DFT results

At the DFT (PBEsol) level, Ba<sub>3</sub>SiO<sub>5</sub> (P-43m) shows a unit cell volume of 161.6 Å³, a number of formula units Z of 1 and a volume per atom of 17.96 Å³.